First-principles data

Calculations on orthorhombic Rh2ZrSn (Pmmn) with r2SCAN meta-GGA yield an energy above hull of 34 meV/atom, a cohesive energy of 5.77 eV/atom, a states at Fermi level of 0.50 per eV per atom, an unenhanced Sommerfeld coefficient of 4.72 mJ/(mol K²), a density of 10.14 g/cm³ and a formation energy with spin-orbit coupling of -0.804 eV/atom. With PBEsol+DMFT, we obtain for cubic PrPd2In (Fm-3m) (keeping the PrAg2In lattice) an electronic heat capacity coefficient γ of 5.532 mJ/(mol K²).